Task: estimate the HSE06+D3 result for RbAl2SbTe2 (P-4m2, tetragonal).
Answer: theoretical band gap 1.80 eV